DFT results

Q: What does PET-OMAD-S (machine-learned potential) give for Sc3YAl2N6 (P-3m1)?
A: The unit-cell volume is 128.4 Å³, the number of formula units Z is 1 and the volume per atom is 10.70 Å³.

Q: What does r2SCAN+U give for Mn2SiO4 (Fddd)?
A: The unit-cell volume (56 atoms) is 631.7 Å³.

Task: estimate the DFT-PBE result for CdZnS2 (P3m1).
Answer: unit-cell volume 92.43 Å³ and number of formula units Z 1

Task: estimate the PET-OMAD-S (machine-learned potential) result for half-Heusler ScNiBi.
Answer: unit-cell volume 234.2 Å³ and number of formula units Z 4

Q: What does DFT-HSE06 give for BaHgGa2Al (I-4m2)?
A: The unit-cell volume (Z = 2) is 237.3 Å³.

Task: estimate the DFT-r2SCAN result for Cr3Te2Se2 (C2/m).
Answer: unit-cell volume 319.9 Å³ and number of formula units Z 2

Task: estimate the DFT (LDA) result for LaScO3 (P3m1).
Answer: unit-cell volume (Z = 1) 65.81 Å³

Q: What does DFT-PBEsol give for Co2CuAl2 (I4/mmm)?
A: The unit-cell volume is 118.3 Å³ and the number of atoms in the cell is 10.